Computed values

Task: estimate the GGA-PBEsol result for CaSn2Ge2 (P-3m1).
Answer: formation energy -0.25 eV per atom

Task: estimate the r²SCAN result for BaSrNb2O6 (Fm-3m).
Answer: least plasma energy over polarisations 4.74 eV and share of sunlight that a flat surface absorbs 36 %

Q: What does LDA give for Nb2CP (No. 194)?
A: The density of states within about 0.2 eV of the Fermi level is 0.322 states/eV per atom.

Task: estimate the GGA-PBEsol result for Pa7Fe (No. 63).
Answer: net magnetic moment 0.00 μB per atom

Q: What does GGA-PBEsol give for hexagonal ReB2 (at p = 4 GPa)?
A: The resistivity from phonons at 300 K (in the basal plane) is 11.56 μΩ cm, the resistivity from phonons at 300 K (along c) is 2.696 μΩ cm, the electron-phonon coupling constant λ is 0.216 and the electrons' mean free path at 300 K is 18.84 nm.

Task: estimate the DD-RSH-CAM with spin-orbit coupling result for Ra2CaI6 (No. 189).
Answer: theoretical excess of the least direct gap over the band gap by DD-RSH-CAM 0.00 eV

Task: estimate the PBE+D3(BJ) result for a 2D sheet of Ga2TeSe (No. 186) (number of layers: 2).
Answer: cleavage energy 0.32 J/m²

Task: estimate the r²SCAN result for LiZn2Al (P-3m1).
Answer: density 4.59 g/cm³, energy above competing phases 103 meV/atom, cohesive energy 2.08 eV/atom and states at Fermi level 0.25 per eV per atom